Computed values

[r2SCAN] orthorhombic ScB3O6 (Ibam, no. 72): total spin moment = 0.00 μB/formula unit
[r2SCAN+rVV10] rhombohedral Au3ScCl6 (R-3c, no. 167): total spin moment = 0.00 μB/formula unit